Crystal & Space group & Theory & Result \\
\hline
monoclinic Lu$_2$CdSe$_4$ & P2/c, #13 & r2SCAN+rVV10 & unit cell volume 372.8 Å³; number of atoms in the cell 14; volume per atom 26.63 Å³ \\
monoclinic ordered Ta$_{0.5}$Nb$_{0.5}$O$_2$Br & Pm, #6 & HSE06+D3 & unit cell volume 133.6 Å³; number of atoms in the cell 8; volume per atom 16.70 Å³ \\
monoclinic Zr$_5$C$_2$N$_3$ & C2/m, #12 & SevenNet-0 (machine-learned potential) & unit cell volume (Z = 2) 253.1 Å³ \\
KTi2VSb5 & Cmmm & r2SCAN+rVV10 & unit cell volume (Z = 2) 481.7 Å³; volume per atom 26.76 Å³ \\
α-MnAs & P63/mmc & DFT (PBE) & unit cell volume 64.08 Å³; number of formula units Z 2 \\
orthorhombic VTaMoNbO$_8$ & Cmm2, #35 & CHGNet 0.3.0 (machine-learned potential) & unit cell volume 290.0 Å³; number of formula units Z 2; volume per atom 12.09 Å³ \\
Co2HfSi2 & I4/mmm & DFT (PBE) & unit cell volume (10 atoms) 133.5 Å³; volume per atom 13.35 Å³ \\
tetragonal Fe$_5$Co$_4$Ni & P4/m, #83 & MEAM (force field) & unit cell volume 116.3 Å³; number of atoms in the cell 10 \\
cubic Nb$_3$Zn & Pm-3n, #223 & r2SCAN meta-GGA & unit cell volume 136.5 Å³; number of formula units Z 2; volume per atom 17.07 Å³ \\
monoclinic K$_3$NaTl$_2$Br$_6$ & C2/m, #12 & r2SCAN+rVV10 & unit cell volume 813.4 Å³; number of formula units Z 2 \\
BaMnAgP & P4/nmm & r2SCAN meta-GGA & unit cell volume 191.1 Å³; number of atoms in the cell 8 \\
monoclinic Si$_5$C$_3$ & Cm, #8 & DFT (PBEsol) & unit cell volume (Z = 2) 196.0 Å³; volume per atom 12.25 Å³ \\
orthorhombic PdAu$_{14}$Ga & Amm2, #38 & r2SCAN meta-GGA & unit cell volume 552.0 Å³; number of atoms in the cell 32 \\
tetragonal LaSnPd$_2$ & P4/mmm, #123 & DFT (PBE) & unit cell volume 87.40 Å³; number of atoms in the cell 4 \\
orthorhombic PdCoNi$_4$ & Pmmm, #47 & MACE-MPA-0 (machine-learned potential) & unit cell volume (6 atoms) 70.64 Å³; volume per atom 11.77 Å³ \\
ScTi2Sn & Cmcm & r2SCAN meta-GGA & unit cell volume (Z = 4) 328.5 Å³ \\